When VNbTa2O10 (Pm) is calculated with DFT-PBE, the conventional cell volume (14 atoms) is 192.8 Å³.
We ran DFT (LDA) on ScIrCo2 (P4/mmm) and found that its unit cell volume is 50.14 Å³ and its number of formula units Z is 1.
We ran hybrid DFT (HSE06) on ZnBaH2O2At2 (Cm) and found that its volume of the conventional unit cell (Z = 2) is 390.4 Å³ and its volume per atom is 24.40 Å³.
We ran PET-OMat-S (machine-learned potential) on CoTiSi (Pnma) and found that its unit cell volume is 156.5 Å³ and its number of atoms in the cell is 12.